DFT results

- C₆H₁₆CdN₂O₁₁ [C2/c]: r2SCAN+rVV10 shifted to the HSE06 gap refractive index at long wavelengths 1.60, electronic permittivity 2.56, refractive index at 589 nm 1.62, birefringence at long wavelengths 0.050, birefringence at 589 nm 0.049, Abbe number 51
- MgBi₂S₄ [C2/m]: r2SCAN shifted to the HSE06 gap refractive index at long wavelengths 2.93, electronic permittivity 8.56, refractive index at 589 nm 3.27, birefringence at long wavelengths 0.169, birefringence at 589 nm 0.219, onset of direct absorption at 1 per μm 2.51 eV
- WLiBr₆ [C2/m]: r2SCAN+U+rVV10 shifted to the HSE06 gap refractive index at long wavelengths 2.44, electronic permittivity 5.93, refractive index at 589 nm 2.56, birefringence at long wavelengths 0.275, birefringence at 589 nm 0.105, onset of direct absorption at 1 per μm 1.40 eV
- Na2SmBiSe4 [P2/m]: r2SCAN+rVV10 shifted to the HSE06 gap refractive index at long wavelengths 2.75, electronic permittivity 7.56, refractive index at 589 nm 3.07, birefringence at long wavelengths 0.210, birefringence at 589 nm 0.332, onset of direct absorption at 1 per μm 2.68 eV
- C₁₂H₁₃N₃ [P-1]: r2SCAN+rVV10 shifted to the HSE06 gap refractive index at long wavelengths 1.84, electronic permittivity 3.37, refractive index at 589 nm 1.93, birefringence at long wavelengths 0.520, birefringence at 589 nm 0.687, onset of direct absorption at 1 per μm 3.46 eV
- InMnCs₂Cl₆ [R-3m]: r2SCAN+U+rVV10 shifted to the HSE06 gap refractive index at long wavelengths 1.95, electronic permittivity 3.82, birefringence at long wavelengths 0.137, birefringence at 589 nm 1.187, onset of direct absorption at 1 per μm 1.72 eV, theoretical onset above band gap 0.90 eV
- columbite-type Nb₂NiO₆: r2SCAN+U shifted to the HSE06 gap refractive index at long wavelengths 2.27, electronic permittivity 5.16, refractive index at 589 nm 2.35, birefringence at long wavelengths 0.106, birefringence at 589 nm 0.116, Abbe number 24
- KIn2WF8 [C2/m]: r2SCAN+U shifted to the HSE06 gap refractive index at long wavelengths 2.44, electronic permittivity 5.96, birefringence at long wavelengths 1.762, birefringence at 589 nm 1.603
- Mn₃SBr₇ [P3]: r2SCAN+U+rVV10 shifted to the HSE06 gap refractive index at long wavelengths 3.17, electronic permittivity 10.0, refractive index at 589 nm 1.20, birefringence at long wavelengths 0.076, birefringence at 589 nm 0.064, onset of direct absorption at 1 per μm 1.08 eV
- ZrPbF₆ [Cmme]: r2SCAN shifted to the HSE06 gap with spin–orbit coupling refractive index at long wavelengths 1.70, electronic permittivity 2.90, refractive index at 589 nm 1.72, birefringence at long wavelengths 0.019, birefringence at 589 nm 0.019, Abbe number 46
- CoZnCuF₆ [C2/c]: r2SCAN+U shifted to the HSE06 gap refractive index at long wavelengths 1.57, electronic permittivity 2.47, refractive index at 589 nm 1.59, birefringence at long wavelengths 0.039, birefringence at 589 nm 0.043, Abbe number 32
- V₂NaO₄ [Pmmn]: r2SCAN+U shifted to the HSE06 gap refractive index at long wavelengths 2.39, electronic permittivity 5.73, refractive index at 589 nm 2.05, birefringence at long wavelengths 0.939, birefringence at 589 nm 0.705, onset of direct absorption at 1 per μm 1.50 eV
- InCuF₆ [C2/m]: r2SCAN+rVV10 shifted to the HSE06 gap refractive index at long wavelengths 1.67, electronic permittivity 2.78, refractive index at 589 nm 1.71, birefringence at long wavelengths 0.105, birefringence at 589 nm 0.117, Abbe number 19
- VHfBa₂O₆ [I4/mmm]: r2SCAN+U shifted to the HSE06 gap refractive index at long wavelengths 2.16, electronic permittivity 4.65, refractive index at 589 nm 2.22, birefringence at long wavelengths 0.095, birefringence at 589 nm 0.117, onset of direct absorption at 1 per μm 3.68 eV
- Pa₂MnBiO₈ [I-4]: r2SCAN shifted to the HSE06 gap refractive index at long wavelengths 2.38, electronic permittivity 5.64, refractive index at 589 nm 2.57, birefringence at long wavelengths 0.086, birefringence at 589 nm 0.142, onset of direct absorption at 1 per μm 1.99 eV
- Bi₂EuSrCs₂ [P-4m2]: r2SCAN+rVV10 shifted to the HSE06 gap refractive index at long wavelengths 2.44, electronic permittivity 5.96, refractive index at 589 nm 2.81, birefringence at long wavelengths 0.014, birefringence at 589 nm 0.114, onset of direct absorption at 1 per μm 1.85 eV
- TiMgPm₂O₆ [P2₁/c]: r2SCAN shifted to the HSE06 gap refractive index at long wavelengths 2.08, electronic permittivity 4.32, refractive index at 589 nm 2.12, birefringence at long wavelengths 0.037, birefringence at 589 nm 0.040, Abbe number 34
- KCeS₂O₈ [P-1]: r2SCAN+U shifted to the HSE06 gap refractive index at long wavelengths 1.62, electronic permittivity 2.63, refractive index at 589 nm 1.63, birefringence at long wavelengths 0.031, birefringence at 589 nm 0.033, Abbe number 88
- K₃IBrCl [P2₁/m]: r2SCAN+rVV10 shifted to the HSE06 gap refractive index at long wavelengths 1.63, electronic permittivity 2.67, refractive index at 589 nm 1.66, birefringence at long wavelengths 0.002, birefringence at 589 nm 0.002, Abbe number 34
- InCuF₅ [C2/c]: r2SCAN shifted to the HSE06 gap refractive index at long wavelengths 1.48, electronic permittivity 2.20, refractive index at 589 nm 1.49, birefringence at long wavelengths 0.041, birefringence at 589 nm 0.045, Abbe number 68
- C₁₀H₁₀O₁₂Zn₂ [P2₁/c]: r2SCAN+rVV10 shifted to the HSE06 gap refractive index at long wavelengths 1.70, electronic permittivity 2.87, refractive index at 589 nm 1.73, birefringence at long wavelengths 0.220, birefringence at 589 nm 0.248, Abbe number 26
- Ge4TeSe3 [R3m]: r2SCAN+rVV10 shifted to the HSE06 gap refractive index at long wavelengths 5.25, electronic permittivity 27.6, refractive index at 589 nm 5.44, birefringence at long wavelengths 0.227, birefringence at 589 nm 0.403, onset of direct absorption at 1 per μm 0.48 eV
- C₁₃H₁₄O₇ [C2/c]: r2SCAN+rVV10 shifted to the HSE06 gap refractive index at long wavelengths 1.85, electronic permittivity 3.44, refractive index at 589 nm 1.96, birefringence at long wavelengths 0.580, birefringence at 589 nm 0.750, Abbe number 9.0
- Rb2SrUTe4 [P2/m]: r2SCAN+rVV10 shifted to the HSE06 gap refractive index at long wavelengths 2.30, electronic permittivity 5.27, refractive index at 589 nm 2.54, birefringence at long wavelengths 0.153, birefringence at 589 nm 0.267, onset of direct absorption at 1 per μm 2.10 eV
- SnGeO₄ [I4₁md]: r2SCAN shifted to the HSE06 gap refractive index at long wavelengths 1.94, electronic permittivity 3.77, refractive index at 589 nm 1.98, birefringence at long wavelengths 0.077, birefringence at 589 nm 0.072, Abbe number 36
- ScAgCaCl₆ [P-31c]: r2SCAN+rVV10 shifted to the HSE06 gap refractive index at long wavelengths 1.83, electronic permittivity 3.34, refractive index at 589 nm 1.87, birefringence at long wavelengths 0.016, birefringence at 589 nm 0.015, Abbe number 30
- Rb2UO2Cl4 [C2/m]: r2SCAN shifted to the HSE06 gap with spin–orbit coupling refractive index at long wavelengths 1.72, electronic permittivity 2.95, refractive index at 589 nm 1.75, birefringence at long wavelengths 0.029, birefringence at 589 nm 0.047, Abbe number 32
- La₂BaSe₄ [I-42d]: r2SCAN+rVV10 shifted to the HSE06 gap refractive index at long wavelengths 2.69, electronic permittivity 7.22, refractive index at 589 nm 2.93, birefringence at long wavelengths 0.017, birefringence at 589 nm 0.030, onset of direct absorption at 1 per μm 2.79 eV
- Mn₂K₃Cl₂F₅ [I4/mmm]: r2SCAN+U shifted to the HSE06 gap refractive index at long wavelengths 1.55, electronic permittivity 2.40, refractive index at 589 nm 1.56, birefringence at long wavelengths 0.028, birefringence at 589 nm 0.030, Abbe number 61
- defect chalcopyrite In₂CdTe₄: r2SCAN shifted to the HSE06 gap with spin–orbit coupling refractive index at long wavelengths 2.91, electronic permittivity 8.48, refractive index at 589 nm 3.41, birefringence at long wavelengths 0.019, birefringence at 589 nm 0.012, onset of direct absorption at 1 per μm 1.53 eV
- Na3Tl(TeO3)2 [P-3]: r2SCAN shifted to the HSE06 gap refractive index at long wavelengths 1.92, electronic permittivity 3.67, refractive index at 589 nm 1.98, birefringence at long wavelengths 0.117, birefringence at 589 nm 0.138, Abbe number 18
- Sr₂MgB₂O₆ [R-3m]: r2SCAN shifted to the HSE06 gap refractive index at long wavelengths 1.72, electronic permittivity 2.96, refractive index at 589 nm 1.74, birefringence at long wavelengths 0.074, birefringence at 589 nm 0.077, Abbe number 65